Computed values

We ran r²SCAN on Ni₂Ge (P6₃/mmc, no. 194) and found that its energy width ΔE of the hyperbolic window is 0.15 eV and its average interband contribution to Im(ε) in the 800–2500 nm range is 21.
When an alpha-Ga₂O₃(112̄0) slab (R3̄c, no. 167) (10.0 Å film) is calculated with HSE06, the calculated minimum direct energy gap is 3.320 eV. In experiments on bulk Ga2O3 (α (corundum), R-3c), the smallest direct gap is 5.3 eV.
We ran r²SCAN+rVV10 on the (10-1) surface of C2H20CuLi2N6O22P6 (P-1) (ending in O (out of HNO2) over O (out of HP2O3), H (out of HO), H, O (out of HO), H, HP2O2 (out of HP2O3), HNO (out of HNO2) and O) and found that its out-of-plane displacement of outer oxygen atoms (positive away from the slab centre) is -0.06 Å.
When substitutional sulfur on the fluorine site in SnYF₇ (P2₁/c, no. 14) (site 4e at 0.02 0.74 0.95) is calculated with r²SCAN with HSE06 band edges (remark: further charges may be stable), the ZPL position for hole capture by a center of charge -1 is 4.96 eV, the dFC (hole capture, initial charge state -1) is 1.48 eV, the average vibrational quantum for hole capture by a center of charge -1 is 42 meV, the S (Huang–Rhys, lower bound) for h⁺ capture at q = -1 is 35.1 and the photoluminescence peak energy for radiative recombination of a valence-band hole with the defect in charge state -1 is 3.48 eV.